crystal, symmetry, method, result
monoclinic Sc2Hf4C3S3, C2/c, r2SCAN, nearest-neighbour bond length d(Hf–C) 2.28 Å; nearest-neighbour bond length d(Sc–C) 2.33 Å; nearest-neighbour bond length d(Sc–S) 2.62 Å
tetragonal Ca5Au2Ge, I4/mcm, r2SCAN, nearest-neighbour spacing d(Au–Au) 2.75 Å; nearest-neighbour bond length d(Ca–Au) 3.05 Å; nearest-neighbour bond length d(Ca–Ge) 3.26 Å
monoclinic RbPtPb, C2/m, r2SCAN, nearest-neighbour bond length d(Pt–Pb) 2.71 Å; nearest-neighbour bond length d(Rb–Pt) 3.28 Å
Y3Mg3PtSi2, P-62m, r2SCAN, nearest-neighbour bond length d(Mg–Pt) 2.74 Å; nearest-neighbour bond length d(Mg–Si) 2.81 Å; nearest-neighbour bond length d(Y–Pt) 3.00 Å